orthorhombic In4S3 (#58) by r2SCAN meta-GGA -> volume of the unit cell 731.1 Å³, number of formula units Z 4
zinc-blende GaAs (F-43m) by DFT (PBEsol) -> volume of the unit cell 181.7 Å³, number of formula units Z 4, volume per atom 22.71 Å³
AlGa (Pm-3m) by MACE-MPA-0 (machine-learned potential) -> volume of the unit cell 35.39 Å³, number of formula units Z 1, volume per atom 17.70 Å³
chalcopyrite AgInSe2 (I-42d) by r²SCAN0 -> volume of the unit cell (Z = 4) 445.1 Å³
cubic K2TaNbO6 (#225) by DFT (PBE) -> volume of the unit cell 521.2 Å³, number of atoms in the cell 40
tetragonal SrAuBi (#129) by DFT (PBEsol) -> volume of the unit cell 175.0 Å³, number of atoms in the cell 6
orthorhombic C2Cl4N3P (#63) by rVV10 -> volume of the unit cell (Z = 4) 760.6 Å³
wurtzite CdTe (#186) by Stillinger-Weber (force field) -> volume of the unit cell (4 atoms) 135.9 Å³, volume per atom 33.98 Å³